Simulation summary

Task: estimate the r2SCAN result for tetragonal Y₂NiRh₃Ge₄ [P4̄m2].
Answer: occupation n_4d per Y atom 2.0, occupied Y 4d band centre relative to EF -2.83 eV, occupation n_3d per Ni atom 8.8, occupied Ni 3d band centre relative to EF -2.35 eV, occupation n_4d per Rh atom 8.4 and occupied Rh 4d band centre relative to EF -3.15 eV

Task: estimate the r2SCAN result for Ca3In2Ga4 [C2/m].
Answer: occupation n_4p per Ga atom 2.6 and occupied Ga 4p band centre relative to EF -2.62 eV

Q: What does r2SCAN+rVV10 give for triclinic RhS₂O₆F₂ [P1̄]?
A: The occupation n_2p per F atom is 5.1 and the DOS-weighted average of E − E_VBM over occupied F 2p states is -6.80 eV.

Task: estimate the r2SCAN result for monoclinic Ni₃PdCu [C2/m].
Answer: occupation n_3d per Ni atom 8.8, occupied Ni 3d band centre relative to EF -2.09 eV, occupation n_4d per Pd atom 9.4, occupied Pd 4d band centre relative to EF -3.41 eV, occupation n_3d per Cu atom 9.8 and occupied Cu 3d band centre relative to EF -2.73 eV

Task: estimate the r2SCAN result for BaAuAl2Sn [I4mm].
Answer: occupation n_5p per Ba atom 6.0, occupied Ba 5p band centre relative to EF -13.60 eV, occupation n_5d per Au atom 9.6, occupied Au 5d band centre relative to EF -5.43 eV, occupation n_3p per Al atom 2.3 and occupied Al 3p band centre relative to EF -3.32 eV

Task: estimate the r2SCAN+rVV10 result for triclinic C₁₅H₉NO₃ [P1̄].
Answer: occupation n_2p per N atom 3.0 and DOS-weighted average of E − E_VBM over occupied N 2p states -6.41 eV

Task: estimate the r2SCAN result for monoclinic Ca₂Rh₃Al₉ [C2/c].
Answer: occupation n_4d per Rh atom 8.5, occupied Rh 4d band centre relative to EF -2.95 eV, occupation n_3p per Al atom 2.2 and occupied Al 3p band centre relative to EF -3.23 eV

Task: estimate the r2SCAN+rVV10 result for rhombohedral NpHTeI [R3m].
Answer: occupation n_6d per Np atom 2.4, occupation n_5f per Np atom 4.0, occupied Np 5f band centre relative to EF -0.56 eV, occupation n_1s per H atom 1.1, occupied H 1s band centre relative to EF -3.37 eV and occupation n_5s per Te atom 1.7

Task: estimate the r2SCAN+rVV10 result for monoclinic YbSbI₆ [C2].
Answer: occupation n_5d per Yb atom 1.9, occupation n_4f per Yb atom 13.4, occupied Yb 4f band centre relative to EF -1.38 eV, occupation n_5s per Sb atom 1.9, occupied Sb 5s band centre relative to EF -8.12 eV and occupation n_5p per Sb atom 2.4

Task: estimate the r2SCAN+U result for triclinic Bi₆Zn₃Fe₄O₂₄ [P1̄].
Answer: occupation n_3d per Fe atom 5.6, DOS-weighted average of E − E_VBM over occupied Fe 3d states -5.51 eV, occupation n_2p per O atom 5.0 and DOS-weighted average of E − E_VBM over occupied O 2p states -2.57 eV

Task: estimate the r2SCAN result for Ce2ScB6C3 [P6/mmm].
Answer: occupation n_2p per B atom 2.4, occupied B 2p band centre relative to EF -4.69 eV, occupation n_2p per C atom 3.1 and occupied C 2p band centre relative to EF -4.65 eV

Task: estimate the r2SCAN result for KScGe2O6 [C2/c].
Answer: occupation n_4p per Ge atom 1.0, DOS-weighted average of E − E_VBM over occupied Ge 4p states -3.75 eV, occupation n_2p per O atom 5.1 and DOS-weighted average of E − E_VBM over occupied O 2p states -1.95 eV

Task: estimate the r2SCAN+rVV10 result for triclinic TlInSn₂Cl₈ [P1̄].
Answer: occupation n_6s per Tl atom 2.0, DOS-weighted average of E − E_VBM over occupied Tl 6s states -3.07 eV, occupation n_6p per Tl atom 0.7, occupation n_5s per In atom 0.8, DOS-weighted average of E − E_VBM over occupied In 5s states -6.80 eV and occupation n_5p per In atom 1.4

Q: What does r2SCAN+U give for monoclinic BaCo(PO₄)₂ [C2/m]?
A: The occupation n_2p per O atom is 5.0 and the DOS-weighted average of E − E_VBM over occupied O 2p states is -2.89 eV.

Task: estimate the r2SCAN result for triclinic Na₂SbO(OH)₅ [P1̄].
Answer: occupation n_1s per H atom 0.3 and DOS-weighted average of E − E_VBM over occupied H 1s states -5.53 eV

Task: estimate the r2SCAN result for orthorhombic Zn₃Ga₂Al₃ [Cmcm].
Answer: occupation n_3d per Zn atom 9.9, occupied Zn 3d band centre relative to EF -7.85 eV, occupation n_4s per Ga atom 1.2, occupied Ga 4s band centre relative to EF -6.14 eV, occupation n_4p per Ga atom 2.3 and occupied Ga 4p band centre relative to EF -4.28 eV